Calculated properties

crystal; symmetry; theory; unit cell volume (Z = 1) [Å³]; volume per atom [Å³]
NbMoCo; P3m1; MACE-MPA-0 (machine-learned potential); 45.84; 15.28